scandium magnesium oxide Sc2MgO (P63/mmc, #194) | r2SCAN, harmonic, at constant volume | constant-volume heat capacity at 298 K (r2SCAN, harmonic approximation) 87.6 J/(mol K)
CaAu2Ga2 intermetallic (I4/mmm, #139) | DFT-r2SCAN | hull distance 31 meV atom⁻¹ | atomization energy per atom 3.50 eV per atom | DOS at the Fermi level 0.42 per eV per atom | band value of the electronic specific heat coefficient 4.95 mJ/(mol K²) | density 9.33 g/cm3 | formation enthalpy with spin-orbit coupling -0.586 eV per atom
As1 Ca1 P1 Ru2 (I4mm, #107) | DFT-r2SCAN | hull distance 0.0 meV atom⁻¹ | atomization energy per atom 5.07 eV per atom | DOS at the Fermi level 0.26 per eV per atom | band value of the electronic specific heat coefficient 3.05 mJ/(mol K²) | density 6.75 g/cm3
magnesium iron iridium oxide Mg2FeIrO6 (R3, #146) | r2SCAN+U | hull distance 64 meV atom⁻¹ | DOS at the Fermi level 0.08 per eV per atom | band value of the electronic specific heat coefficient 1.9 mJ/(mol K²) | density 6.32 g/cm3 | formation enthalpy with spin-orbit coupling -1.951 eV per atom